DFT results

With r²SCAN, we obtain for Sr7Mn4AlSb4O24 [P1] a unit cell volume (40 atoms) of 504.0 Å³.
Calculations on Ag$_2$Al$_5$ [R-3m] with EAM (force field) yield a unit cell volume (hexagonal axes, Z = 3) of 350.2 Å³ and a volume per atom of 16.68 Å³.
With HSE, we obtain for PbMg$_2$SnO$_6$ [R3] a unit cell volume (hexagonal axes) of 349.5 Å³ and a number of formula units Z of 3.
Calculations on Cs$_2$SrCl$_4$ [I4/mmm] with PBE0 yield a unit cell volume of 561.3 Å³ and a number of formula units Z of 2.